Compound; Symmetry; Theory; Constant-volume heat capacity (Cv, 50 K) [J/(mol K)]; Constant-volume heat capacity (Cv, 100 K) [J/(mol K)]; Constant-volume heat capacity (Cv, 200 K) [J/(mol K)]; Constant-volume heat capacity (Cv, 298 K) [J/(mol K)]; Constant-volume heat capacity (Cv, 600 K) [J/(mol K)]; Constant-volume heat capacity (Cv, 1000 K) [J/(mol K)]
BrNZr; Pmmn, no. 59; r2SCAN+rVV10; 17.7; 34.5; 52.5; 61.5; 70.8; 73.2
CrPS3Te; C2/m, no. 12; r2SCAN+rVV10; 34.2; 73.2; 113.4; 130.2; 144.0; 147.6
Ba2Bi2Ca; Cmc21, no. 36; r2SCAN+rVV10; 78.5; 107.0; 119.5; 122.5; 124.0; 124.5
Ba3Ca2O12SrW2; P1, no. 1; r2SCAN meta-GGA; 104; 214; 342; 406; 470; 488
Sm3ReO7; Amm2; r2SCAN meta-GGA; 44; 102; 180; 220; 257; 268
Ag2FeO8RbV2; P-3, no. 147; r2SCAN+U; 76; 150; 234; 274; 323; 339
InO4Ru; P2/c, no. 13; r2SCAN meta-GGA; 14.4; 42.6; 87.6; 112.8; 138.0; 145.2
MnGeN2; Pna21; r2SCAN meta-GGA; 9.6; 28.4; 55.2; 72.0; 90.8; 96.4